| Crystal | Space group | Functional | Result |
|---|---|---|---|
| NbAl | No. 11 | DFT (r2SCAN) | colour parameter L* 77; a* coordinate in CIELAB color space 3; colour coordinate b* -1; metric chroma C*$_{ab}$ 3 |
| La$_2$C | No. 227 | DFT (r2SCAN) | number of electrons per f.u. not assigned to any atom 0.09 |